## rhombohedral Ta$_3$Mn$_2$ (R$\bar{3}$m)
PET-OMat-S (machine-learned potential) results
lowest zone-centre optic mode frequency (negative when imaginary): 143.4 cm⁻¹

## hexagonal Hf$_2$N$_2$Se (P6$_3$/mmc)
r2SCAN+D3(BJ) results
lowest zone-centre optic mode frequency (negative when imaginary): 53.28 cm⁻¹
ε$_∞$ (isotropic average): 8.602
directionally averaged long-wavelength refractive index: 2.933
optical anisotropy Δn (n$_e$ − n$_o$): 0.108